HfMoCN [P3m1, no. 156] | PBEsol+DMFT | electronic heat capacity coefficient γ: 4.028 mJ/(mol K²)
intermetallic TaRuCoGa [F-43m, no. 216], biaxially strained by +1% in the (111) plane | PBEsol+DMFT | electronic heat capacity coefficient γ: 18.136 mJ/(mol K²)
iridium nickel silicide (IrNiSi) [F-43m, no. 216] | PBEsol+DMFT | electronic heat capacity coefficient γ: 3.357 mJ/(mol K²)
rubidium nickel bromide (Rb2NiBr5) [I4mm, no. 107] | PBEsol+DMFT | electronic heat capacity coefficient γ: 32.112 mJ/(mol K²)
intermetallic CrZn4Ir4 [Cm, no. 8] | PBEsol+DMFT | electronic heat capacity coefficient γ: 53.919 mJ/(mol K²)
hafnium zirconium titanium nitride (HfZrTi2N2) [Pm, no. 6] | PBEsol+DMFT | electronic heat capacity coefficient γ: 8.022 mJ/(mol K²)
Mo2GeSi3 [P4/nmm] | PBEsol+DMFT | electronic heat capacity coefficient γ: 1.044 mJ/(mol K²)
intermetallic Co2PtNi [P4/mmm, no. 123] | PBEsol+DMFT | electronic heat capacity coefficient γ: 100.36 mJ/(mol K²)
ZrIrCo4 [F-43m], +0.5% uniaxial strain along [001] | PBEsol+DMFT | electronic heat capacity coefficient γ: 95.10 mJ/(mol K²)
TiAg2Al [Fm-3m] | PBEsol+DMFT | electronic heat capacity coefficient γ: 6.040 mJ/(mol K²)
nickel copper telluride (NiCuTe4) [P2/m, no. 10] | PBEsol+DMFT | electronic heat capacity coefficient γ: 8.160 mJ/(mol K²)
NiIn2 [Fm-3m], -1% biaxial strain in the (001) plane | PBEsol+DMFT | electronic heat capacity coefficient γ: 3.438 mJ/(mol K²)